DFT results

- CuAu-ordered Ga2AsP in P-4m2: PBE+D3(BJ) unit-cell volume (4 atoms) 87.46 Å³
- K2NiF4-type strontium orthostannate in I4/mmm: rigid-ion Morse (force field) unit cell volume 210.4 Å³, number of formula units Z 2
- ordered Ga0.5In1.5O3 in R3: r²SCAN unit-cell volume (hexagonal axes) 358.9 Å³, number of atoms in the cell 30
- CaRu2Al3 in P4/mmm: HISS unit cell volume (Z = 1) 97.27 Å³
- rock-salt TiC in Fm-3m: vdW-DF-cx cell volume (8 atoms) 80.16 Å³
- Zr4Ti2MoBi in Amm2: HSE06 cell volume V 331.1 Å³, number of formula units Z 2
- Ta7Co6 in R-3m: MACE-MPA-0 (machine-learned potential) unit cell volume (hexagonal axes, Z = 3) 561.9 Å³
- RbBi2F7 in Cm: r2SCAN+rVV10 unit-cell volume 349.0 Å³, number of formula units Z 2
- La8CoNi2 in Pbcm: r²SCAN volume of the conventional unit cell 1300 Å³, number of formula units Z 4
- BaO3 in Aea2: r²SCAN unit cell volume 267.8 Å³, number of formula units Z 4
- lithium fluoride in Cmc2_1: HSE06 volume of the conventional unit cell 267.6 Å³, number of atoms in the cell 24
- CaCuOS in Pmmm: CHGNet 0.3.0 (machine-learned potential) (remark: doubtful: it relaxed to a cell whose proportions differ from the given one's by over 8%) volume of the conventional unit cell (Z = 1) 67.81 Å³